Simulation summary

Er15Ga2Si14 [Pmma, No. 51]; r2SCAN+rVV10; transport spin polarization (negative if minority spins dominate): 0.00 %; RMS Fermi velocity vF,rms: 4.57 10⁵ m/s; product of bulk resistivity and electron mean free path: 20.4 10⁻¹⁶ Ω m²; (ρλ)_min (best transport axis): 8.3 10⁻¹⁶ Ω m²; Drude plasma energy (maximum over directions): 5.36 eV
NbPt2 [Immm, No. 71]; DFT (r2SCAN); transport spin polarization (negative if minority spins dominate): 0.00 %; smallest principal plasma frequency: 3.78 eV; maximum directional plasma frequency ωp,max: 8.42 eV; product of bulk resistivity and electron mean free path: 8.7 10⁻¹⁶ Ω m²; (ρλ)_min (best transport axis): 5.0 10⁻¹⁶ Ω m²; ρλ along the worst axis: 23.8 10⁻¹⁶ Ω m²
Al2Cu3NiTi2 [Pn-3m, No. 224]; DFT (r2SCAN); transport spin polarization (negative if minority spins dominate): 0.00 %; smallest principal plasma frequency: 3.79 eV; maximum directional plasma frequency ωp,max: 3.79 eV; product of bulk resistivity and electron mean free path: 15.5 10⁻¹⁶ Ω m²; (ρλ)_min (best transport axis): 15.5 10⁻¹⁶ Ω m²; ρλ along the worst axis: 15.5 10⁻¹⁶ Ω m²
Au8Si3 [Ibam, No. 72]; DFT (r2SCAN); transport spin polarization (negative if minority spins dominate): 0.00 %; smallest principal plasma frequency: 3.27 eV; maximum directional plasma frequency ωp,max: 4.63 eV; product of bulk resistivity and electron mean free path: 19.1 10⁻¹⁶ Ω m²; (ρλ)_min (best transport axis): 14.4 10⁻¹⁶ Ω m²; ρλ along the worst axis: 26.3 10⁻¹⁶ Ω m²
Cs4Pd [Cmcm, No. 63]; r2SCAN+rVV10; transport spin polarization (negative if minority spins dominate): -2 %; RMS Fermi velocity vF,rms: 4.05 10⁵ m/s; smallest principal plasma frequency: 0.75 eV; product of bulk resistivity and electron mean free path: 60.6 10⁻¹⁶ Ω m²; (ρλ)_min (best transport axis): 34.2 10⁻¹⁶ Ω m²; ρλ along the worst axis: 314.6 10⁻¹⁶ Ω m²
B4VY [Pbam, No. 55]; DFT (r2SCAN); transport spin polarization (negative if minority spins dominate): 0.00 %; smallest principal plasma frequency: 1.41 eV; maximum directional plasma frequency ωp,max: 2.24 eV; product of bulk resistivity and electron mean free path: 44.1 10⁻¹⁶ Ω m²; (ρλ)_min (best transport axis): 32.9 10⁻¹⁶ Ω m²; ρλ along the worst axis: 73.4 10⁻¹⁶ Ω m²
C2ScW [P6_3/mmc, No. 194]; DFT (r2SCAN); transport spin polarization (negative if minority spins dominate): 0.00 %; smallest principal plasma frequency: 3.24 eV; maximum directional plasma frequency ωp,max: 4.63 eV; product of bulk resistivity and electron mean free path: 9.7 10⁻¹⁶ Ω m²; (ρλ)_min (best transport axis): 7.7 10⁻¹⁶ Ω m²; ρλ along the worst axis: 20.2 10⁻¹⁶ Ω m²
Cu5P3Sr [Cmcm, No. 63]; DFT (r2SCAN); transport spin polarization (negative if minority spins dominate): 0.00 %; smallest principal plasma frequency: 2.22 eV; maximum directional plasma frequency ωp,max: 4.33 eV; product of bulk resistivity and electron mean free path: 19.8 10⁻¹⁶ Ω m²; (ρλ)_min (best transport axis): 12.7 10⁻¹⁶ Ω m²; ρλ along the worst axis: 41.5 10⁻¹⁶ Ω m²